| crystal | symmetry | system | method | remark | result |
|---|---|---|---|---|---|
| NiInCr4S8 | F-43m | - | r2SCAN meta-GGA | - | magnetic moment per atom 0.00 μB/atom |
| cubic LaCu4Pd | F-43m | cell parameters taken from LaPt4Pd | DFT-LDA | - | calculated E_g 0.00 eV |
| cubic TiNbMoCo | F-43m | - | r2SCAN meta-GGA | - | 3d orbital population per Co atom (occupied states) 7.7; occupied Co 3d band center relative to the Fermi level -2.34 eV |
| cubic CuCr5Se8 | F-43m | T/K = 600 | r2SCAN meta-GGA | - | percentage ratio of third-order to harmonic forces under classical thermal sampling 28; Γ_4ph as a percentage of Γ_total for heat-carrying phonons 11; percent of lattice heat conduction due to interband phonon tunneling 10 |
| monoclinic La2NiAu | P21/m | - | r2SCAN meta-GGA | - | 5d orbital population per Au atom (occupied states) 9.5; occupied Au 5d band center relative to the Fermi level -5.19 eV |
| orthorhombic Sc2Ti11Mo8Pt3B24 | Pmmm | - | r2SCAN meta-GGA | - | energy relative to the most stable decomposition products 41 meV/atom; cohesive energy (E_coh) 6.54 eV per atom; DOS at E_F 0.37 per eV per atom |
| monoclinic Ba(BF4)F (0 0 1) | P21 | - | r2SCAN meta-GGA | - | surface ionization potential 10.39 eV |
| Sr3Rh8B6 | Fmmm | electrons | r2SCAN with spin–orbit coupling | The undoped crystal's own electrons and holes change the coefficient by 10 μV/K or more up to 10²¹ per cm³ at 300 K, up to 10²¹ at 600 K and up to 10²¹ at 900 K, and the second set's often at heavier doping and lower temperature too. Those values, of which some even have their sign reversed, hang on the overlap, and on giving electrons and holes the same relaxation time. r2SCAN can close a real gap. HSE06 gives these bands no gap | thermopower at 900 K for a doping level of 1e+18 cm⁻³ 2 uV/K; thermopower at 900 K for a doping level of 1e+19 cm⁻³ 2 uV/K; thermopower at 900 K for a doping level of 1e+20 cm⁻³ 3 uV/K; thermopower at 900 K for a doping level of 1e+21 cm⁻³ 8 uV/K |
| monoclinic SrLa8Ir4 | C2/m | - | r2SCAN meta-GGA | - | formation energy -0.63 eV per atom |
| Zr6ZnBi | Pm-3 | - | r2SCAN meta-GGA | - | ratio of absorption cross-section to particle volume for a small sphere suspended in water at wavelengths of 400 to 700 nm 18 μm²/μm³; ratio of absorption cross-section to particle volume for a small sphere suspended in water at wavelengths of 700 to 1350 nm 4.2 μm²/μm³ |
| orthorhombic Al2Mo3O12 | - | valence-band holes | HSE06 hybrid DFT | - | thermopower at 300 K for a doping level of 1e+18 cm⁻³ 662 uV/K; thermopower at 300 K for a doping level of 1e+19 cm⁻³ 464 uV/K; thermopower at 300 K for a doping level of 1e+20 cm⁻³ 273 uV/K; thermopower at 300 K for a doping level of 1e+21 cm⁻³ 107 uV/K |
| AlOCl/WSeTe heterobilayer | - | - | HSE06 with r2SCAN's spin-orbit shift | - | calculated E_g(bottom layer) 1.49 eV; calculated E_g(top layer) 7.51 eV |
| hexagonal Ti4AlSiN2 (11-20) | P-6m2 | slab thickness = 5.9 Å | DFT (PBEsol) | - | E_vac − E_F 3.50 eV |
| Pd4S | P-421c | -1% uniaxial strain along [110] | DFT (PBEsol) | - | frequency of the lowest Γ-point optical mode (negative values denote imaginary frequencies) 59.86 cm^-1 |
| orthorhombic Sr2O(CN2) | Pnma | - | diffusion Monte Carlo on cohesion (with LDA's fixed nodes) | - | diffusion Monte Carlo cohesive energy 5.42 eV per atom |
| trigonal Sr5Ta4O15 | P-3m1 | valence-band holes | r2SCAN with spin–orbit coupling | - | thermopower at 900 K for a doping level of 1e+18 cm⁻³ 764 uV/K; thermopower at 900 K for a doping level of 1e+19 cm⁻³ 566 uV/K; thermopower at 900 K for a doping level of 1e+20 cm⁻³ 371 uV/K; thermopower at 900 K for a doping level of 1e+21 cm⁻³ 196 uV/K |